Computed values

r²SCAN+rVV10, harmonic, at constant volume predicts that SbPI6 (R3) has a lattice specific heat at 298 K in the harmonic approximation (r2SCAN) of 194.4 J/(mol K).

r²SCAN, harmonic, at constant volume predicts that Cu2 K1 O4 Y1 (No. 123) has a lattice specific heat at 298 K in the harmonic approximation (r2SCAN) of 166.4 J/(mol K).

r²SCAN, harmonic, at constant volume predicts that B3 K1 Na2 O6 (No. 15) has a lattice specific heat at 298 K in the harmonic approximation (r2SCAN) of 194 J/(mol K).

r²SCAN, harmonic, at constant volume gives Be1 O5 Sm2 Sr1 (No. 17) a lattice specific heat at 298 K in the harmonic approximation (r2SCAN) of 175.5 J/(mol K).

r²SCAN, harmonic, at constant volume gives As3 Li7 Na2 (No. 139) a lattice specific heat at 298 K in the harmonic approximation (r2SCAN) of 264 J/(mol K).

r²SCAN+rVV10, harmonic, at constant volume predicts that O2 Te1 (No. 113) has a lattice specific heat at 298 K in the harmonic approximation (r2SCAN) of 58.8 J/(mol K). Measurements on O2 Te1 (P41212) find a heat capacity of 15.268 cal/(mol K) (298 K).

r²SCAN+rVV10, harmonic, at constant volume predicts that Ba1 Bi1 Pt1 (No. 187) has a lattice specific heat at 298 K in the harmonic approximation (r2SCAN) of 73.8 J/(mol K).

r²SCAN+rVV10, harmonic, at constant volume gives Ni3 Sb4 Zr3 (No. 220) (element: Sb) a lattice specific heat at 298 K in the harmonic approximation (r2SCAN) of 236 J/(mol K).

r²SCAN, harmonic, at constant volume predicts that Cd1 Cs1 P1 (No. 187) has a lattice specific heat at 298 K in the harmonic approximation (r2SCAN) of 71.7 J/(mol K).

r²SCAN, harmonic, at constant volume predicts that Ba1 Nb2 O11 P2 (No. 155) has a lattice specific heat at 298 K in the harmonic approximation (r2SCAN) of 275 J/(mol K).

r²SCAN, harmonic, at constant volume predicts that Ge2 La1 Ru2 (No. 139) (element: Ge) has a lattice specific heat at 298 K in the harmonic approximation (r2SCAN) of 117.0 J/(mol K).

r²SCAN, harmonic, at constant volume gives Bi1 F6 K1 (No. 148) a lattice specific heat at 298 K in the harmonic approximation (r2SCAN) of 172.0 J/(mol K).

r²SCAN+rVV10, harmonic, at constant volume predicts that Ba2 Pd1 Te1 (No. 166) has a lattice specific heat at 298 K in the harmonic approximation (r2SCAN) of 98.8 J/(mol K).

r²SCAN+rVV10, harmonic, at constant volume gives CLYC (Cs2LiYCl6) a lattice specific heat at 298 K in the harmonic approximation (r2SCAN) of 238 J/(mol K).

r²SCAN+rVV10, harmonic, at constant volume predicts that Ag1 Cs2 Rb3 Sb2 (No. 166) (element: Rb) has a lattice specific heat at 298 K in the harmonic approximation (r2SCAN) of 197.6 J/(mol K).

r²SCAN+rVV10, harmonic, at constant volume predicts that K1 Rh1 Te2 (No. 164) (element: Te) has a lattice specific heat at 298 K in the harmonic approximation (r2SCAN) of 96.0 J/(mol K).

r²SCAN, harmonic, at constant volume predicts that Rh2 Y1 Zn3 (No. 28) (element: Y) has a lattice specific heat at 298 K in the harmonic approximation (r2SCAN) of 142.2 J/(mol K).

r²SCAN+rVV10, harmonic, at constant volume predicts that Rh3Te4 (C2/m) (element: Te) has a lattice specific heat at 298 K in the harmonic approximation (r2SCAN) of 165.9 J/(mol K).

r²SCAN, harmonic, at constant volume gives Be2 N2 O1 Si1 (No. 119) a lattice specific heat at 298 K in the harmonic approximation (r2SCAN) of 75.6 J/(mol K).

r²SCAN, harmonic, at constant volume gives Al1 As3 K2 Zn2 (No. 156) a lattice specific heat at 298 K in the harmonic approximation (r2SCAN) of 188.8 J/(mol K).

r²SCAN, harmonic, at constant volume predicts that β-TeO3 has a lattice specific heat at 298 K in the harmonic approximation (r2SCAN) of 70.8 J/(mol K).

r²SCAN, harmonic, at constant volume gives FeNiSi2 (P21) (element: Ni) a lattice specific heat at 298 K in the harmonic approximation (r2SCAN) of 84.0 J/(mol K).

r²SCAN, harmonic, at constant volume predicts that K1 P2 Pd1 Rb1 (No. 63) (element: Rb) has a lattice specific heat at 298 K in the harmonic approximation (r2SCAN) of 116.5 J/(mol K).

r²SCAN, harmonic, at constant volume predicts that ScCuSn (P63mc) (element: Sn) has a lattice specific heat at 298 K in the harmonic approximation (r2SCAN) of 70.8 J/(mol K).

r²SCAN, harmonic, at constant volume gives K1 P2 Rh2 (No. 139) a lattice specific heat at 298 K in the harmonic approximation (r2SCAN) of 112.5 J/(mol K).

r²SCAN, harmonic, at constant volume predicts that As1 Ba1 H1 Hg1 (No. 156) has a lattice specific heat at 298 K in the harmonic approximation (r2SCAN) of 81.2 J/(mol K).

r²SCAN+rVV10, harmonic, at constant volume gives Ba1 Os2 Sb2 (No. 139) (element: Sb) a lattice specific heat at 298 K in the harmonic approximation (r2SCAN) of 119.5 J/(mol K).

r²SCAN, harmonic, at constant volume predicts that N5 Ta4 (No. 87) has a lattice specific heat at 298 K in the harmonic approximation (r2SCAN) of 166.5 J/(mol K).

r²SCAN, harmonic, at constant volume predicts that O6 Pb1 Sr2 Ti1 (No. 14) has a lattice specific heat at 298 K in the harmonic approximation (r2SCAN) of 207 J/(mol K).

r²SCAN, harmonic, at constant volume predicts that Ho1 Pb1 Pd2 (No. 225) has a lattice specific heat at 298 K in the harmonic approximation (r2SCAN) of 98.4 J/(mol K).

r²SCAN, harmonic, at constant volume gives Ge1 La1 Pt1 (No. 187) a lattice specific heat at 298 K in the harmonic approximation (r2SCAN) of 72.9 J/(mol K).

r²SCAN+rVV10, harmonic, at constant volume predicts that Ba1 Pt1 Sb1 (No. 187) (element: Sb) has a lattice specific heat at 298 K in the harmonic approximation (r2SCAN) of 73.2 J/(mol K).